Formula	Space group	System	experiment	Theory	Remark	Result
monoclinic C₁₂H₁₁ClFeO	P2₁	-	-	r2SCAN+rVV10	-	volume 9.8 Å³ per atom
GdAlCO	R-3m	-	-	DFT-r2SCAN	-	mean electron effective mass 0.36 electron masses
monoclinic VF₃	P2₁/c	-	-	r2SCAN+U	-	nearest neighbours (V–F) 1.91 Å
Hf3Ti2Zn	Cmmm	-	-	DFT-r2SCAN	-	states at the Fermi level 0.91 per eV per atom
tetragonal Ho₅In₃	I4/mcm	-	-	DFT-r2SCAN	-	colour CIELAB (L*) 76; colour CIELAB (a*) -2; colour CIELAB (b*) 6; colour CIELAB (C*) 7
tetragonal MnRu₂Zn	P4/mmm	-	-	DFT-r2SCAN	-	reflectance (450 nm) 58 %; reflectance (550 nm) 59 %; reflectance (633 nm) 63 %; reflectance (650 nm) 65 %
tetragonal Cs₂Rb₅O₂Cl₃	I4/mmm	-	-	r2SCAN+rVV10	-	electrons per atom (filled shells, Cs 5p) 5.9; band centre from the valence band top (filled shells, Cs 5p) -9.49 eV; electrons per atom (filled shells, Rb 4p) 6.0; band centre from the valence band top (filled shells, Rb 4p) -11.57 eV; electrons per atom (filled shells, O 2p) 5.5; band centre from the valence band top (filled shells, O 2p) -0.57 eV
tetragonal Zr₂Si	I4/mcm	-	-	DFT-r2SCAN	-	highest phonon energy 42 meV
tetragonal Sc₂RhIr	P4/mmm	-	-	DFT-r2SCAN	-	resistivity times mean free path along worst axis 20.8 ×10⁻¹⁶ Ω m²
TiRuSi	Pnma	+1% uniaxial strain along [010]	-	r2SCAN+D3(BJ)	-	energy relative to the unstrained cell 0.958 meV/atom; uniaxial stress, positive in tension 1.743 GPa
tetragonal Ni₂AgCuIn₈	P422	-	-	r2SCAN+rVV10	-	density of states within about 0.4 eV of the Fermi level 0.413 states/eV per atom
cubic Ba₂MgSeO₆	Fm-3m	-	-	DFT-r2SCAN	-	rms displacement along one axis at 298 K (Ba) 0.066 Å; rms displacement along one axis at 298 K (Mg) 0.084 Å; rms displacement along one axis at 298 K (Se) 0.053 Å; rms displacement along one axis at 298 K (O) 0.076 Å
trigonal Nb₃VN₄	P3m1	neutral vacant nitrogen site (Va_{N}) (site 3 of 4), pure-element reservoirs, 32-atom supercell	-	DFT-HSE06	doubtful: it includes the strain energy of another functional's geometry	formation energy 2.31 eV
monoclinic Al₂Se₃	Cc	(010) facet	-	DFT-r2SCAN	-	surface ionization energy 5.91 eV
tetragonal spinel CuCr₂O₄	-	-	saturation moment per atom = 0.071 μB (tetragonally distorted normal spinel, approximate value)	DFT-HSE06	-	net magnetic moment 1.00 μB per atom
SrMg2Zn2In2	R-3m	-	-	PET-MAD-S 1.6 (machine-learned potential)	without LO-TO splitting	highest zone-center phonon frequency 222 cm⁻¹
monoclinic Li₄Sr₄As₃P	Pm	at a pressure of 3 GPa	-	DFT-HSE06	-	calculated band gap 1.64 eV
trigonal NiRuSbO₆	P-31c	T = 300 K	-	r2SCAN+U	-	lattice thermal conductivity within one 100 nm grain (a) 7.2 W/(m K); lattice thermal conductivity within one 100 nm grain (b) 7.2 W/(m K); lattice thermal conductivity within one 100 nm grain (c) 4.7 W/(m K)
tetragonal Hg₂PaBr₅	I4/mmm	-	-	r2SCAN+rVV10	-	sizes of spin moments (with spin-orbit coupling, Pa) 0.29 μB
C6H18Cl4P2Re	P21/c	-	-	r2SCAN+rVV10	-	electron mass (along b) 21 m_e; electron mass (at 22° from [101]) 22 m_e
orthorhombic NaAgSe	Pnma	-	-	DFT-r2SCAN	-	field gradient Vzz (Se) 13.3 ×10²¹ V/m²; field gradient's asymmetry (Se) 0.68
Pt3Zn10	Cm	-	-	DFT-r2SCAN	-	plasma frequency 3.76 eV; rms Fermi velocity 5.78 ×10⁵ m/s; resistivity times mean free path 21.8 ×10⁻¹⁶ Ω m²; lowest plasma frequency 3.46 eV; highest plasma frequency 4.24 eV; resistivity times mean free path along best axis 17.8 ×10⁻¹⁶ Ω m²
amorphous Ge22Sb22Se56	-	-	-	r2SCAN+rVV10	a learned potential made the glass	density 4.88 g/cm³
cubic ThRu₂	Fd-3m	-	-	r2SCAN with spin–orbit coupling	-	orbital moments (spins along [1 −1 −1], Th) -0.003 μB